formula & symmetry & theory & real relative permittivity (n² − k²) at 633 nm & imaginary permittivity ε″ at 633 nm \\
\hline
YMg$_2$Au & F$\bar{4}$3m & DFT (r2SCAN) & -2.3 & 9.1 \\
SrRh$_2$Ga$_2$ & Fddd & DFT (r2SCAN) & -2.2 & 17 \\
LaPt$_2$ & P6/mmm & DFT (r2SCAN) & 18 & 24 \\
Sr$_3$Pd$_2$Sb$_3$ & Cmcm & r2SCAN+rVV10 & 5.6 & 13 \\
Ti3Ta4Nb4 & C2/m & DFT (r2SCAN) & -5.3 & 12 \\
Ca$_5$Pb$_3$ & P6$_3$/mcm & DFT (r2SCAN) & 3.5 & 16 \\
LaPtSb & P6$_3$/mmc & r2SCAN+rVV10 & 6.2 & 18 \\
Y$_5$RuRh$_4$ & P4/mmm & DFT (r2SCAN) & -4.3 & 9.8 \\